Calculated properties

With r2SCAN meta-GGA, we obtain for CaPd2Si [Pnma] a bulk elastic modulus of 110 GPa.
With rVV10, we obtain for MgGa2Se4 [R-3m] a bulk elastic modulus of 36 GPa.
With r2SCAN meta-GGA, we obtain for SrZnIn2 [Cmcm] a bulk elastic modulus of 44 GPa.
Calculations on SrCaCu2Zn2 [P-3m1] with r2SCAN meta-GGA yield a bulk elastic modulus of 48 GPa.
With GGA-PBEsol, we obtain for Ni3Co2 [C2/c] a bulk elastic modulus of 237 GPa.
Calculations on V4Mo2C5 [C2/m] with r2SCAN meta-GGA yield a bulk elastic modulus of 234 GPa.
Calculations on C14H20N6O8S2Zn [P-1] with r2SCAN+rVV10 yield a bulk elastic modulus of 19 GPa.
With r2SCAN meta-GGA, we obtain for Y2Rh3Ga [R-3m] a bulk elastic modulus of 141 GPa.